First-principles data

triclinic Hf6 N2 O10 Yb1 (P1) | r2SCAN | unit-cell volume: 231.8 Å³ | number of formula units Z: 1
monoclinic Mg3 N4 Sn1 Sr1 (Cm) | WC | unit-cell volume: 258.8 Å³ | number of formula units Z: 2
orthorhombic Au1 Ba1 Ca1 Li1 (Pmmn) | PBE | unit-cell volume: 266.2 Å³ | number of atoms in the cell: 8
monoclinic Ge1 Hf1 In2 O7 (Cm) | MACE-MPA-0+D3(BJ) (machine-learned potential) | unit-cell volume: 315.2 Å³ | number of formula units Z: 2
tetragonal Be2 Ge1 P4 Si1 (I-4) | OFR2 | unit-cell volume: 271.4 Å³ | number of formula units Z: 2
orthorhombic Ba2 Ge3 Mn1 (Fddd) | PBE | unit-cell volume: 2692 Å³ | number of atoms in the cell: 96 | volume per atom: 28.04 Å³
orthorhombic ordered PtGe0.5Sn0.5 (Fdd2) | r2SCAN | unit-cell volume: 1190 Å³ | number of atoms in the cell: 64
rhombohedral O3 Sn1 Ti1 (R3m) | r2SCAN | unit-cell volume (hexagonal axes, Z = 3): 189.6 Å³
V4MnNiIrSn (R-3m) | r2SCAN | unit-cell volume (hexagonal axes, Z = 30): 3410 Å³ | volume per atom: 14.21 Å³
hexagonal In1 Mn1 (P6/mmm) | HSE06 | unit-cell volume (Z = 3): 136.4 Å³
beta-Si3N4 | PET-OMat-S (machine-learned potential) | unit-cell volume (14 atoms): 148.6 Å³ | volume per atom: 10.62 Å³
tetragonal Ge2 Sc1 Zr3 (P-4m2) | MS0 | unit-cell volume (Z = 1): 119.6 Å³